First-principles data

formula  symmetry  theory  plasma frequency [eV]  rms Fermi velocity [×10⁵ m/s]  resistivity times mean free path [×10⁻¹⁶ Ω m²]  lowest plasma frequency [eV]  highest plasma frequency [eV]  resistivity times mean free path along best axis [×10⁻¹⁶ Ω m²]
Pt₅Ge₂  C2/c, No. 15  r²SCAN  3.38  4.23  19.6  3.09  3.79  16.2
CaAu₅In₂  Immm, No. 71  r²SCAN  5.50  8.84  15.1  4.94  5.83  14.4